{"compound": "AgAu2", "space_group": "Immm", "method": "DFT (PBEsol)", "unit-cell volume [Å³]": 101.0, "number of atoms in the cell": 6}
{"compound": "CoAuC2Se2", "space_group": "Pc", "method": "DFT (PBE)", "unit-cell volume (12 atoms) [Å³]": 165.2}
{"compound": "Al4PAs3", "space_group": "Pmm2", "method": "PET-MAD-S 1.6+D3(BJ) (machine-learned potential)", "unit-cell volume [Å³]": 175.8, "number of formula units Z": 1}
{"compound": "Hf2Sb", "space_group": "P4/nmm", "method": "rSCAN", "unit-cell volume (6 atoms) [Å³]": 130.5}